We ran r2SCAN meta-GGA on AgRu on amorphous HfO2 (remark: a learned potential made the glass; this method failed a lab check: effective work function on HfO₂) and found that its metal gate effective work function is 4.05 eV.

We ran r2SCAN meta-GGA on a-ZrO<sub>2</sub> covered by crystalline Mo<sub>3</sub>TiN<sub>4</sub>, interfacial oxygen 4.5 nm⁻² (remark: a learned potential made the glass; this method failed its lab check) and found that its metal gate effective work function is 5.005 eV.

We ran r2SCAN meta-GGA on Pt3Ni on amorphous ZrO2 (remark: a learned potential made the glass; this method failed a lab check: effective work function on HfO₂) and found that its metal gate effective work function is 4.97 eV.

When a-Al<sub>2</sub>O<sub>3</sub> covered by crystalline Re, interfacial oxygen 4.5 nm⁻² is calculated with r2SCAN meta-GGA (remark: a learned potential made the glass; this method failed its lab check), the metal gate effective work function is 4.903 eV.

We ran r2SCAN meta-GGA on a-HfO<sub>2</sub> covered by Al<sub>3</sub>Au (remark: a learned potential made the glass; this method failed a lab check: effective work function on HfO₂) and found that its metal gate effective work function is 3.369 eV.